Computed values

K2AgP (space group Cmcm)
functional: HSE
magnetic moment: 0.00 μB/atom

Cd₄OS₃ (space group Pmn2₁)
functional: r2SCAN+rVV10
magnetic moment: 0.00 μB/atom

Mn3Si (space group Fm-3m), -3.6% uniaxial strain along [001]
functional: HSE
magnetic moment: 0.75 μB/atom

BaLa₃Cr₃TiO₁₂ (space group Pmmm)
functional: r2SCAN+U
magnetic moment: 0.00 μB/atom

Nb2Cu3Al (space group P63/mmc)
functional: r²SCAN
magnetic moment: 0.29 μB/atom

Sc2Sn (space group Cmcm)
functional: r²SCAN
magnetic moment: 0.08 μB/atom

SO2F2 (space group Fmm2)
functional: r2SCAN+rVV10
magnetic moment: 0.00 μB/atom

Ti₆TaIn (space group R3̄m)
functional: r²SCAN
magnetic moment: 0.70 μB/atom

Ti₂Fe₇ (space group Fmmm)
functional: r²SCAN
remark: doubtful
magnetic moment: 1.62 μB/atom

α-oxygen (space group C2/m), (100) in-plane biaxial strain of -3%
functional: HSE06+D3(BJ)
magnetic moment: 1.00 μB/atom

K₄LiPa₃Te₈ (space group R3̄m)
functional: r2SCAN+rVV10
magnetic moment: 0.25 μB/atom

murdochite-type Mg₆MnO₈
functional: B3LYP
magnetic moment: 0.20 μB/atom

Sr₂₄W₈PN₃₁ (space group Cm)
functional: r2SCANh
magnetic moment: 0.00 μB/atom

CsPuO₂(CO₃) (space group P6₃/mmc)
functional: r2SCAN+U
magnetic moment: 0.00 μB/atom

Cu₃Co(PO₄)₄ (space group Pm)
functional: r²SCAN
magnetic moment: 0.00 μB/atom

Sr₅Zn₂Ga₅ (space group C2/m)
functional: r²SCAN
magnetic moment: 0.11 μB/atom